DFT results

compound  symmetry  method  formation energy from the elements [eV atom⁻¹]
Pd<sub>5</sub>Au<sub>2</sub>O<sub>8</sub>  C222, #21  DFT (r2SCAN)  -0.4
C3H6N14O2  P-1  r²SCAN+rVV10  0.1